DFT results

Q: What does HSE03+SOC give for Ta2W2Ti (C2/m)?
A: The volume of the unit cell is 168.1 Å³, the number of formula units Z is 2 and the volume per atom is 16.81 Å³.

Q: What does r2SCAN+rVV10 give for CsNaTiTe3 (C2/c)?
A: The volume of the unit cell is 878.9 Å³ and the number of atoms in the cell is 24.

Task: estimate the DFT-r2SCAN result for Mn5SiC (Cmcm).
Answer: volume of the unit cell (Z = 8) 625.5 Å³

Q: What does DFT-r2SCAN give for Sr2PdPtSn6 (Amm2)?
A: The volume of the unit cell is 526.2 Å³, the number of formula units Z is 2 and the volume per atom is 26.31 Å³.